Simulation summary

rhombohedral CoGaV$_{3}$Se$_{8}$ in R3m by r2SCAN and PBEsol+U -> maximum longitudinal piezoelectric stress coefficient 0.11 C/m2, max. longitudinal piezo coefficient d 1.3 pC/N, highest piezoelectric d constant for shear deformation 2.9 pC/N, magnitude of d$_{h}$ 0.8 pC/N, longitudinal g$_{max}$ 7.6 mV m/N, (k_t²)_max 0.1 %
BaSnGe3O9 in P-6c2 by r2SCAN meta-GGA -> maximum longitudinal piezoelectric stress coefficient 0.05 C/m2, max. longitudinal piezo coefficient d 0.6 pC/N, highest piezoelectric d constant for shear deformation 1.1 pC/N, magnitude of d$_{h}$ 0.0 pC/N, longitudinal g$_{max}$ 7.9 mV m/N, (k_t²)_max 0.0 %
La(HCO2)3 in R3m by r2SCAN meta-GGA -> maximum longitudinal piezoelectric stress coefficient 0.34 C/m2, max. longitudinal piezo coefficient d 7.1 pC/N, highest piezoelectric d constant for shear deformation 13.8 pC/N, magnitude of d$_{h}$ 2.4 pC/N, longitudinal g$_{max}$ 99.6 mV m/N, (k_t²)_max 1.9 %
cubic Zn$_{4}$P$_{6}$ON$_{12}$ in I-43m by r2SCAN meta-GGA -> maximum longitudinal piezoelectric stress coefficient 0.11 C/m2, max. longitudinal piezo coefficient d 0.5 pC/N, highest piezoelectric d constant for shear deformation 0.9 pC/N, magnitude of d$_{h}$ 0.0 pC/N, longitudinal g$_{max}$ 6.6 mV m/N, (k_t²)_max 0.0 %
Ba8Bi4O17 in P1 by r2SCAN meta-GGA -> maximum longitudinal piezoelectric stress coefficient 0.45 C/m2, max. longitudinal piezo coefficient d 5.8 pC/N, highest piezoelectric d constant for shear deformation 9.6 pC/N, magnitude of d$_{h}$ 2.9 pC/N, longitudinal g$_{max}$ 30.1 mV m/N, (k_t²)_max 1.1 %
trigonal NiTa$_{2}$O$_{6}$ in P321 by r2SCAN+U and HSE06 -> maximum longitudinal piezoelectric stress coefficient 0.06 C/m2, max. longitudinal piezo coefficient d 0.3 pC/N, highest piezoelectric d constant for shear deformation 6.0 pC/N, magnitude of d$_{h}$ 0.0 pC/N, longitudinal g$_{max}$ 1.5 mV m/N, (k_t²)_max 0.0 %
CuMnInTe3 in Cm by r2SCAN+rVV10 and PBEsol+U -> maximum longitudinal piezoelectric stress coefficient 0.08 C/m2, max. longitudinal piezo coefficient d 1.7 pC/N, highest piezoelectric d constant for shear deformation 3.4 pC/N, magnitude of d$_{h}$ 0.5 pC/N, longitudinal g$_{max}$ 15.0 mV m/N, (k_t²)_max 0.1 %
tetragonal CuGaGeTe$_{4}$ in I-4 by r2SCAN+rVV10 and r2SCAN -> maximum longitudinal piezoelectric stress coefficient 0.19 C/m2, max. longitudinal piezo coefficient d 3.8 pC/N, highest piezoelectric d constant for shear deformation 8.6 pC/N, magnitude of d$_{h}$ 0.0 pC/N, longitudinal g$_{max}$ 28.5 mV m/N, (k_t²)_max 0.4 %
SrCaCr2O8 in I-4m2 by r2SCAN meta-GGA -> maximum longitudinal piezoelectric stress coefficient 0.10 C/m2, max. longitudinal piezo coefficient d 1.6 pC/N, highest piezoelectric d constant for shear deformation 3.9 pC/N, magnitude of d$_{h}$ 0.0 pC/N, longitudinal g$_{max}$ 22.6 mV m/N, (k_t²)_max 0.1 %
SrTiGe2O7 in C2 by r2SCAN meta-GGA -> maximum longitudinal piezoelectric stress coefficient 1.09 C/m2, max. longitudinal piezo coefficient d 5.6 pC/N, highest piezoelectric d constant for shear deformation 10.8 pC/N, magnitude of d$_{h}$ 6.0 pC/N, longitudinal g$_{max}$ 40.6 mV m/N, (k_t²)_max 4.5 %
Zn3TeS2 in Cc by r2SCAN meta-GGA -> maximum longitudinal piezoelectric stress coefficient 0.03 C/m2, max. longitudinal piezo coefficient d 0.3 pC/N, highest piezoelectric d constant for shear deformation 0.5 pC/N, magnitude of d$_{h}$ 0.3 pC/N, longitudinal g$_{max}$ 3.4 mV m/N, (k_t²)_max 0.0 %
orthorhombic SrBi$_{2}$Ta$_{2}$O$_{9}$ in Cmc2$_{1}$ by r2SCAN+rVV10 and r2SCAN -> maximum longitudinal piezoelectric stress coefficient 0.88 C/m2, max. longitudinal piezo coefficient d 19.2 pC/N, highest piezoelectric d constant for shear deformation 46.9 pC/N, magnitude of d$_{h}$ 4.6 pC/N, longitudinal g$_{max}$ 66.8 mV m/N, (k_t²)_max 3.2 %